First-principles data

crystal; symmetry; functional; vibrational entropy at 600 K by SCPH in a potential corrected to r2SCAN+U [J/(mol K)]; F_vib at 600 K (SCPH, r2SCAN+U-corrected MLIP) [meV atom⁻¹]; volume V at 600 K (SCPH, r2SCAN+U-corrected MLIP) [Å³/atom]; anharmonicity measure σ at 600 K from SCPH with an r2SCAN+U-corrected potential
monoclinic K1 Nb1 O6 W1; #3; self-consistent phonons (a learned potential corrected by r²SCAN+U, on DFT's structure as the potential relaxed it when warm); 316.8; -52.0; 13.67; 0.32